First-principles data

crystal & space group & functional & result \\
\hline
YLu2TaO7 & Cmcm & SevenNet-0 (machine-learned potential) & softest optical mode frequency at q = 0 (negative if unstable) -44.89 1/cm \\
monoclinic RhBi$_{2}$ & - & DFT-r2SCAN & formation enthalpy -0.22 eV per atom \\